First-principles data

Within HSE06, tetragonal Br4 F1 K5 (I4/mmm, no. 139) is found to have a theoretical smallest direct band-gap energy Eg,dir of 5.36 eV, a theoretical electronic band gap Eg with SOC included of 5.19 eV and a theoretical min. direct gap (incl. SOC) of 5.19 eV.
rhombohedral B4C (R-3m) (on the r2SCAN structure) was studied in LC-ωPBE, where its theoretical smallest direct band-gap energy Eg,dir equals 7.52 eV. Experimentally, B4C (R-3m) has a band gap of 2.09 eV (boron carbide, exact stoichiometry not stated; later revised value).
Within HSE06, monoclinic Ge1 S4 Yb2 (P2₁/m, no. 11) is found to have a theoretical smallest direct band-gap energy Eg,dir of 1.84 eV, a theoretical electronic band gap Eg with SOC included of 1.24 eV and a theoretical min. direct gap (incl. SOC) of 1.26 eV.
Within r²SCAN+rVV10, InPSeS3 (P1) is found to have a theoretical smallest direct band-gap energy Eg,dir of 2.61 eV.